Computed values

Na3H2(BH4) [Cmc21] by DFT-r2SCAN => density 1.14 g/cc, crystal binding energy relative to isolated atoms 2.66 eV/atom
Cs2ZrCl6 [Fm-3m] by r2SCAN+rVV10 => density 3.45 g/cc, crystal binding energy relative to isolated atoms 4.11 eV/atom; vs expt.: density = 3.33 g/cm³ (cubic)
LiAlSi4O10 [P2, #3] by DFT-r2SCAN => density 2.38 g/cc, formation energy with respect to competing phases 8 meV/atom, crystal binding energy relative to isolated atoms 6.29 eV/atom; vs expt.: LiAlSi4O10 (petalite): density = 2.42 g/cm³
RbSnF3 [Pnma, #62] by r2SCAN+rVV10 => density 4.38 g/cc, formation energy with respect to competing phases 20 meV/atom, crystal binding energy relative to isolated atoms 4.12 eV/atom
thallium(I) selenide (Tl2Se) [I422, #97] by r2SCAN+rVV10 => density 8.92 g/cc, formation energy with respect to competing phases 13 meV/atom, crystal binding energy relative to isolated atoms 2.88 eV/atom, density of states at the Fermi level 0.02 per eV per atom; vs expt.: Tl2Se (phase not stated): cohesive energy = 2.37 eV per atom (heats of formation); Tl2Se (tetragonal, P4/n): density = 9.05 g/cm³
Ba4O3(O2) [I4mm, #107] by DFT-r2SCAN => density 5.78 g/cc, formation energy with respect to competing phases 14 meV/atom, crystal binding energy relative to isolated atoms 5.00 eV/atom
TlOCN [Ima2] by DFT-r2SCAN => density 5.77 g/cc, formation energy with respect to competing phases 89 meV/atom, crystal binding energy relative to isolated atoms 4.85 eV/atom
Pa2N2Te [P-3m1, #164] by r2SCAN+rVV10 => density 10.48 g/cc, formation energy with respect to competing phases 29 meV/atom, crystal binding energy relative to isolated atoms 6.98 eV/atom, density of states at the Fermi level 0.55 per eV per atom
Rb2MgBiBr [P4/nmm, #129] by rev-vdW-DF2 => density 4.19 g/cc
Li4Mn3O8 [F222, #22] by r2SCAN+U => density 4.12 g/cc
LuAgTe2 [Cc] by r2SCAN+rVV10 => density 8.05 g/cc, crystal binding energy relative to isolated atoms 4.12 eV/atom; vs expt.: LuAgTe2 (trigonal, CuScS2 type, P3m1): density = 8.06 g/cm³ (X-ray)
Sc2CuSi3 [P6/mmm, #191] by DFT-r2SCAN => density 3.99 g/cc, formation energy with respect to competing phases 30 meV/atom, crystal binding energy relative to isolated atoms 4.96 eV/atom, density of states at the Fermi level 0.35 per eV per atom
ScNbCo2 [Fm-3m, #225] by DFT-r2SCAN => density 7.10 g/cc, formation energy with respect to competing phases 26 meV/atom, crystal binding energy relative to isolated atoms 5.18 eV/atom, density of states at the Fermi level 0.42 per eV per atom
Li2BeSiS4 [P-42m] by DFT-r2SCAN => density 2.12 g/cc, crystal binding energy relative to isolated atoms 4.10 eV/atom
Hf3Ga11 [P4/mmm, #123] by DFT-PBE => density 8.69 g/cc, formation energy with respect to competing phases 23 meV/atom, crystal binding energy relative to isolated atoms 3.74 eV/atom, density of states at the Fermi level 0.36 per eV per atom
tin monosulfide (SnS) [Pnma, #62] by vdW-DF-cx => density 5.33 g/cc, formation energy with respect to competing phases -111 meV/atom; vs expt.: density = 5.08 g/cm³ (orthorhombic)
NiRhF6 [R-3, #148] by r2SCAN+U => density 4.81 g/cc, formation energy with respect to competing phases -42 meV/atom
tin dioxide (SnO2) [P-3m1, #164] by r2SCAN+rVV10 => density 6.34 g/cc, formation energy with respect to competing phases 241 meV/atom, crystal binding energy relative to isolated atoms 4.77 eV/atom; vs expt.: SnO2 (rutile, P42/mnm): density = 6.85 g/cm³; SnO2 (tetragonal, P42/mnm): cohesive energy = 1370 kJ/mol (atomization energy at 0 K)
LiFeIO6 [P312, #149] by DFT-r2SCAN => density 4.78 g/cc, formation energy with respect to competing phases 47 meV/atom, crystal binding energy relative to isolated atoms 3.71 eV/atom
CsPaS3 [P6_3/mmc, #194] by r2SCAN+rVV10 => density 4.96 g/cc, formation energy with respect to competing phases 12 meV/atom, crystal binding energy relative to isolated atoms 5.21 eV/atom
Ir3P2 [P4/nmm, #129] by DFT-r2SCAN => density 12.96 g/cc, formation energy with respect to competing phases 180 meV/atom, crystal binding energy relative to isolated atoms 5.99 eV/atom, density of states at the Fermi level 0.38 per eV per atom
Li2TlVO4 [I-42m, #121] by r2SCAN+rVV10 => density 5.34 g/cc, crystal binding energy relative to isolated atoms 4.93 eV/atom
β-copper(II) orthovanadate by DFT-r2SCAN => density 4.68 g/cc, formation energy with respect to competing phases 1 meV/atom, crystal binding energy relative to isolated atoms 5.08 eV/atom; vs expt.: Cu3V2O8 (mcbirneyite, P-1): density = 4.5 g/cm³ (calculated from X-ray cell)
MnP-type nickel germanide by DFT-PBEsol => density 8.32 g/cc, density of states at the Fermi level 0.29 per eV per atom